## BaZnMnTe3 (barium zinc manganese telluride) (Cmcm)
r2SCAN+rVV10 results
elastic constant (C11): 80.1 GPa
elastic constant (C12): 27.1 GPa
elastic constant (C13): 20.7 GPa
elastic constant (C22): 54.5 GPa
elastic constant (C23): 21.7 GPa
elastic constant (C33): 60.2 GPa

## SrRhO2 (strontium rhodium oxide) (Cmcm)
r2SCAN results
remark: elastically unstable
elastic constant (C44): 28.2 GPa
elastic constant (C55): -29.5 GPa
elastic constant (C66): 43.2 GPa

## Ta2Se3S (P-6m2)
r2SCAN+rVV10 results
elastic constant (C11): 176 GPa
elastic constant (C12): 53.4 GPa
elastic constant (C13): 8.5 GPa
elastic constant (C33): 51.3 GPa
elastic constant (C44): 10.0 GPa

## collinsite (Ca2Mg(PO4)2·2H2O)
r2SCAN results
elastic constant (C24): 5.1 GPa
elastic constant (C25): 0.9 GPa
elastic constant (C26): 16.1 GPa
elastic constant (C34): 8.2 GPa
elastic constant (C35): -6.5 GPa
elastic constant (C36): -0.6 GPa

## VMo intermetallic (Cmmm)
r2SCAN results
elastic constant (C44): 119 GPa
elastic constant (C55): 74.3 GPa
elastic constant (C66): 35.4 GPa

## CaIrInSn intermetallic (Amm2)
r2SCAN results
elastic constant (C44): 32.7 GPa
elastic constant (C55): 41.5 GPa
elastic constant (C66): 70.0 GPa

## Zr2TiPd4As4 (Pm)
r2SCAN results
elastic constant (C44): 56.4 GPa
elastic constant (C55): 51.6 GPa
elastic constant (C66): 68.9 GPa
elastic constant (C15): 0.0 GPa
elastic constant (C25): 2.3 GPa
elastic constant (C35): 5.8 GPa

## SrCa3Si2 (strontium calcium silicide) (Pmc21)
r2SCAN results
elastic constant (C11): 73.7 GPa
elastic constant (C12): 31.4 GPa
elastic constant (C13): 20.3 GPa
elastic constant (C22): 68.1 GPa
elastic constant (C23): 21.0 GPa
elastic constant (C33): 61.1 GPa

## BiMnO(PO4) (P-1)
r2SCAN+U results
elastic constant (C24): 5.4 GPa
elastic constant (C25): 8.2 GPa
elastic constant (C26): 5.1 GPa
elastic constant (C34): 1.1 GPa
elastic constant (C35): -18.7 GPa
elastic constant (C36): 15.5 GPa

## CsLuS2 (cesium lutetium sulfide) (R-3m)
r2SCAN+rVV10 results
elastic constant (C11): 93.7 GPa
elastic constant (C12): 24.5 GPa
elastic constant (C13): 27.3 GPa
elastic constant (C33): 105 GPa
elastic constant (C44): 30.2 GPa
elastic constant (C14): 11.3 GPa

## PdSc3O6 (palladium scandium oxide) (R-3)
r2SCAN results
elastic constant (C11): 257 GPa
elastic constant (C12): 110 GPa
elastic constant (C13): 149 GPa
elastic constant (C33): 276 GPa
elastic constant (C44): 74.8 GPa
elastic constant (C14): -4.9 GPa

## Y4Ga12Al (Im-3m)
r2SCAN results
elastic constant (C11): 97.1 GPa
elastic constant (C12): 66.4 GPa
elastic constant (C44): 34.8 GPa

## Bi6Ti3TeO18 (P1)
r2SCAN results
elastic constant (C45): 1.5 GPa
elastic constant (C46): 3.6 GPa
elastic constant (C56): 3.5 GPa

## Cr2Rh3Zn intermetallic (Pmmm)
r2SCAN results
elastic constant (C44): 127 GPa
elastic constant (C55): 78.7 GPa
elastic constant (C66): 139 GPa

## Ta4WRh (P4/mmm)
r2SCAN results
elastic constant (C11): 326 GPa
elastic constant (C12): 231 GPa
elastic constant (C13): 181 GPa
elastic constant (C33): 326 GPa
elastic constant (C44): 85.6 GPa
elastic constant (C66): 80.1 GPa

## V5Se2S6 (C2/m)
r2SCAN results
elastic constant (C44): 58.5 GPa
elastic constant (C55): 48.5 GPa
elastic constant (C66): 38.2 GPa
elastic constant (C15): -6.6 GPa
elastic constant (C25): 5.9 GPa
elastic constant (C35): -5.9 GPa

## Sc3AsSe (P21/m)
r2SCAN results
elastic constant (C11): 127 GPa
elastic constant (C12): 53.6 GPa
elastic constant (C13): 39.4 GPa
elastic constant (C22): 163 GPa
elastic constant (C23): 41.5 GPa
elastic constant (C33): 147 GPa

## ScRhIr6 intermetallic (Fm-3m)
r2SCAN results
elastic constant (C11): 499 GPa
elastic constant (C12): 214 GPa
elastic constant (C44): 228 GPa

## Hg2CdSe2S (Cmc21)
r2SCAN+rVV10 results
elastic constant (C44): 11.3 GPa
elastic constant (C55): 10.8 GPa
elastic constant (C66): 12.0 GPa

## delta-BIBO
r2SCAN results
elastic constant (C44): 106 GPa
elastic constant (C55): 117 GPa
elastic constant (C66): 90.4 GPa

## SrIn2P2 (strontium indium phosphide) (P63/mmc)
r2SCAN+rVV10 results
elastic constant (C11): 114 GPa
elastic constant (C12): 32.2 GPa
elastic constant (C13): 31.8 GPa
elastic constant (C33): 113 GPa
elastic constant (C44): 34.9 GPa

## C12H10Br2 (C2/c)
r2SCAN+rVV10 results
elastic constant (C44): 7.9 GPa
elastic constant (C55): 9.3 GPa
elastic constant (C66): 2.4 GPa
elastic constant (C15): 5.3 GPa
elastic constant (C25): -2.2 GPa
elastic constant (C35): 1.5 GPa

## Ba2TiOF6 (Cc)
r2SCAN results
elastic constant (C44): 32.8 GPa
elastic constant (C55): 30.8 GPa
elastic constant (C66): 31.2 GPa
elastic constant (C15): -12.1 GPa
elastic constant (C25): 3.3 GPa
elastic constant (C35): -7.7 GPa

## BaCuCrTe3 (barium copper chromium telluride) (P21/m)
r2SCAN+rVV10 results
elastic constant (C46): -0.4 GPa

## CaMn(SO4)2 (C2/m)
r2SCAN+U results
elastic constant (C44): 53.0 GPa
elastic constant (C55): 36.1 GPa
elastic constant (C66): 21.0 GPa
elastic constant (C15): -8.7 GPa
elastic constant (C25): 0.0 GPa
elastic constant (C35): 2.1 GPa

## K2ZrSnSe4 (potassium zirconium tin selenide) (P2/m)
r2SCAN+rVV10 results
elastic constant (C46): 11.6 GPa

## Co2Ru2Ir5 intermetallic (P-1)
r2SCAN results
elastic constant (C44): 172 GPa
elastic constant (C55): 174 GPa
elastic constant (C66): 195 GPa
elastic constant (C14): -2.4 GPa
elastic constant (C15): -52.8 GPa
elastic constant (C16): -0.3 GPa

## Mg2HfSnO6 (magnesium hafnium tin oxide) (R3)
r2SCAN results
elastic constant (C11): 316 GPa
elastic constant (C12): 123 GPa
elastic constant (C13): 105 GPa
elastic constant (C33): 283 GPa
elastic constant (C44): 104 GPa
elastic constant (C14): 3.1 GPa

## LaSc2O2N (P-3m1)
r2SCAN results
elastic constant (C11): 341 GPa
elastic constant (C12): 81.8 GPa
elastic constant (C13): 98.2 GPa
elastic constant (C33): 294 GPa
elastic constant (C44): 124 GPa
elastic constant (C14): 0.2 GPa

## MgPSe2S (C2/m)
r2SCAN+rVV10 results
elastic constant (C46): -0.9 GPa

## Sc3ZnN (scandium zinc nitride) (Cmmm)
r2SCAN results
elastic constant (C44): 84.7 GPa
elastic constant (C55): 82.3 GPa
elastic constant (C66): 43.2 GPa

## Cs5FeO4 (cesium iron oxide) (P21/c)
r2SCAN+U+rVV10 results
elastic constant (C46): -1.7 GPa